Calculated properties

At the r2SCAN+rVV10 level, Au2GeS3 (space group Cmc21, #36) shows a calculated E_g (nonpolar reference) of 0.32 eV.